First-principles data

When LaNiGe3 [I4mm] is calculated with PBEsol, the volume of the unit cell (Z = 2) is 183.2 Å³ and the volume per atom is 18.32 Å³.
When cubic perovskite lead metastannate is calculated with r2SCAN, the volume of the unit cell (Z = 1) is 67.96 Å³.
When Cu$_2$I$_4$Zn [P$\bar{4}$2m] is calculated with r2SCAN, the volume of the unit cell (Z = 1) is 218.1 Å³.
When AuSiY [P6$_3$/mmc] is calculated with LDA, the volume of the unit cell (6 atoms) is 117.8 Å³.
We ran r2SCAN on AlFe$_2$Pd$_8$ [C2/m] and found that its volume of the unit cell (Z = 2) is 317.3 Å³.
We ran PBEsol on BaMg$_2$Sb$_2$ [I4/mmm] and found that its volume of the unit cell is 298.1 Å³, its number of atoms in the cell is 10 and its volume per atom is 29.81 Å³.
When Ti2VSb [P42/mmc] is calculated with r2SCAN, the volume of the unit cell is 135.6 Å³, the number of atoms in the cell is 8 and the volume per atom is 16.95 Å³.
When As$_4$TaY$_4$Zr$_3$ [C2/m] is calculated with PBEsol, the volume of the unit cell is 502.7 Å³, the number of atoms in the cell is 24 and the volume per atom is 20.95 Å³.
We ran r2SCAN+D3(BJ) on HfS$_6$Zr$_2$ [P$\bar{3}$1m] and found that its volume of the unit cell (9 atoms) is 202.7 Å³.
When ScGeSbTe4 [Cccm] is calculated with MS2, the volume of the unit cell (Z = 4) is 837.0 Å³.
We ran PET-MAD-S 1.6 (machine-learned potential) on BInN$_2$ [P3m1] and found that its volume of the unit cell (Z = 1) is 42.19 Å³.
When Hf2ZrSnO8 [P-42m] is calculated with PET-OMat-S (machine-learned potential), the volume of the unit cell is 135.8 Å³ and the number of formula units Z is 1.